| Formula | Symmetry | Theory | Result |
|---|---|---|---|
| AmScRa<sub>2</sub>O<sub>6</sub> | Fm-3m | r2SCAN meta-GGA | mean atoms-in-molecules (AIM) charge on Ra 1.61 e; mean atoms-in-molecules (AIM) charge on Sc 2.09 e; mean atoms-in-molecules (AIM) charge on Am 2.39 e; mean atoms-in-molecules (AIM) charge on O -1.28 e |
| FeNiP | P4/nmm | r2SCAN meta-GGA | mean atoms-in-molecules (AIM) charge on Fe 0.38 e; mean atoms-in-molecules (AIM) charge on Ni 0.29 e; mean atoms-in-molecules (AIM) charge on P -0.66 e |
| Al<sub>2</sub>Y<sub>5</sub>Sb<sub>2</sub> | Cmce | r²SCAN+rVV10 | mean atoms-in-molecules (AIM) charge on Y 1.53 e; mean atoms-in-molecules (AIM) charge on Al -1.93 e; mean atoms-in-molecules (AIM) charge on Sb -1.90 e |
| Pt<sub>6</sub>RhTa<sub>2</sub> | C2/m | r2SCAN meta-GGA | mean atoms-in-molecules (AIM) charge on Ta 1.77 e; mean atoms-in-molecules (AIM) charge on Rh -0.27 e; mean atoms-in-molecules (AIM) charge on Pt -0.54 e |
| L10 GaFeNi<sub>2</sub> | I4/mmm | r2SCAN meta-GGA | mean atoms-in-molecules (AIM) charge on Ni -0.33 e; mean atoms-in-molecules (AIM) charge on Fe 0.45 e; mean atoms-in-molecules (AIM) charge on Ga 0.22 e |
| SbO2F | C2/c | r2SCAN meta-GGA | mean atoms-in-molecules (AIM) charge on Sb 3.19 e; mean atoms-in-molecules (AIM) charge on O -1.22 e; mean atoms-in-molecules (AIM) charge on F -0.76 e |
| La3Ni2Cu9 | Immm | r2SCAN meta-GGA | mean atoms-in-molecules (AIM) charge on La 1.42 e; mean atoms-in-molecules (AIM) charge on Ni -0.36 e; mean atoms-in-molecules (AIM) charge on Cu -0.39 e |
| Zn₂EuP₂ | P3̄m1 | r2SCAN meta-GGA | mean atoms-in-molecules (AIM) charge on Eu 1.38 e; mean atoms-in-molecules (AIM) charge on Zn 0.62 e; mean atoms-in-molecules (AIM) charge on P -1.31 e |
| Ti2Nb6Rh | C2/m | r2SCAN meta-GGA | mean atoms-in-molecules (AIM) charge on Ti 0.99 e; mean atoms-in-molecules (AIM) charge on Nb -0.04 e; mean atoms-in-molecules (AIM) charge on Rh -1.73 e |
| InCu<sub>2</sub>Ba<sub>2</sub> | C2/c | r2SCAN meta-GGA | mean atoms-in-molecules (AIM) charge on Ba 1.08 e; mean atoms-in-molecules (AIM) charge on Cu -0.68 e; mean atoms-in-molecules (AIM) charge on In -0.81 e |
| SnCo | P6<sub>3</sub>/mmc | r2SCAN meta-GGA | mean atoms-in-molecules (AIM) charge on Co -0.31 e; mean atoms-in-molecules (AIM) charge on Sn 0.31 e |
| Sr2CaBr6 | P42/mnm | r²SCAN+rVV10 | mean atoms-in-molecules (AIM) charge on Sr 1.60 e; mean atoms-in-molecules (AIM) charge on Ca 1.58 e; mean atoms-in-molecules (AIM) charge on Br -0.80 e |
| C4H8BrNO2 | P212121 | r²SCAN+rVV10 | mean atoms-in-molecules (AIM) charge on C 0.60 e; mean atoms-in-molecules (AIM) charge on H 0.23 e; mean atoms-in-molecules (AIM) charge on O -1.19 e; mean atoms-in-molecules (AIM) charge on N -1.14 e; mean atoms-in-molecules (AIM) charge on Br -0.72 e |
| C<sub>18</sub>H<sub>18</sub>N<sub>2</sub>O | P-1 | r²SCAN+rVV10 | mean atoms-in-molecules (AIM) charge on C 0.16 e; mean atoms-in-molecules (AIM) charge on H 0.05 e; mean atoms-in-molecules (AIM) charge on O -1.17 e; mean atoms-in-molecules (AIM) charge on N -1.30 e |
| Zn<sub>3</sub>Ag<sub>2</sub>Sr | P6/mmm | r2SCAN meta-GGA | mean atoms-in-molecules (AIM) charge on Sr 1.37 e; mean atoms-in-molecules (AIM) charge on Ag -0.53 e; mean atoms-in-molecules (AIM) charge on Zn -0.10 e |
| MoTl<sub>2</sub>CsBr<sub>6</sub> | P2<sub>1</sub>/c | r²SCAN+U+rVV10 | mean atoms-in-molecules (AIM) charge on Cs 0.85 e; mean atoms-in-molecules (AIM) charge on Tl 0.68 e; mean atoms-in-molecules (AIM) charge on Mo 1.56 e; mean atoms-in-molecules (AIM) charge on Br -0.63 e |
| MnW<sub>5</sub>Nb<sub>6</sub> | Immm | r2SCAN meta-GGA | mean atoms-in-molecules (AIM) charge on Nb 0.67 e; mean atoms-in-molecules (AIM) charge on W -0.76 e; mean atoms-in-molecules (AIM) charge on Mn -0.21 e |
| PtIr<sub>3</sub>Mg<sub>2</sub>Ge<sub>4</sub> | P-4m2 | r2SCAN meta-GGA | mean atoms-in-molecules (AIM) charge on Mg 1.64 e; mean atoms-in-molecules (AIM) charge on Ir -1.33 e; mean atoms-in-molecules (AIM) charge on Pt -0.83 e; mean atoms-in-molecules (AIM) charge on Ge 0.39 e |
| Sr2CoPtN | P4/mmm | r2SCAN meta-GGA | mean atoms-in-molecules (AIM) charge on Sr 1.39 e; mean atoms-in-molecules (AIM) charge on Co 0.24 e; mean atoms-in-molecules (AIM) charge on Pt -1.47 e; mean atoms-in-molecules (AIM) charge on N -1.56 e |
| RuK<sub>2</sub>Te<sub>3</sub>O<sub>12</sub> | R-3m | r2SCAN meta-GGA | mean atoms-in-molecules (AIM) charge on K 0.92 e; mean atoms-in-molecules (AIM) charge on Ru 2.00 e; mean atoms-in-molecules (AIM) charge on Te 3.45 e; mean atoms-in-molecules (AIM) charge on O -1.18 e |
| ZrMg<sub>2</sub>Sc<sub>3</sub> | P4/mmm | r2SCAN meta-GGA | mean atoms-in-molecules (AIM) charge on Sc 0.90 e; mean atoms-in-molecules (AIM) charge on Mg -0.66 e; mean atoms-in-molecules (AIM) charge on Zr -1.37 e |
| Au3Sb2 | Ibam | r2SCAN meta-GGA | mean atoms-in-molecules (AIM) charge on Au -0.38 e; mean atoms-in-molecules (AIM) charge on Sb 0.58 e |
| AuRh<sub>2</sub>Ge<sub>4</sub> | R-3m | r2SCAN meta-GGA | mean atoms-in-molecules (AIM) charge on Rh -0.58 e; mean atoms-in-molecules (AIM) charge on Au -0.48 e; mean atoms-in-molecules (AIM) charge on Ge 0.41 e |
| Cu<sub>3</sub>Pt<sub>2</sub>Ti<sub>4</sub> | P-3m1 | r2SCAN meta-GGA | mean atoms-in-molecules (AIM) charge on Ti 1.38 e; mean atoms-in-molecules (AIM) charge on Pt -1.98 e; mean atoms-in-molecules (AIM) charge on Cu -0.52 e |